We ran r2SCAN meta-GGA on the magnesium ruthenium boride Mg2RuB6 (Pbam) and found that its volume is 9.3 Å³/atom. When the (100) surface of TaNb2Ru3 (Pmma) is calculated with r2SCAN meta-GGA, the work function is 4.39 eV. When NaScAt4 (P2/m) is calculated with r²SCAN+rVV10, the electron mass (along b) is 0.39 m_e. We ran HSE06 hybrid DFT on the rubidium potassium magnesium chloride Rb2KMg2Cl7 (I4/mmm) and found that its calculated least direct gap is 6.54 eV and its calculated band gap with spin-orbit coupling is 6.17 eV.